{"formula": "HfGeSi", "sg": "Cmcm", "xc": "r²SCAN", "unit cell volume (Z = 4) [Å³]": 203.8, "volume per atom [Å³]": 16.98}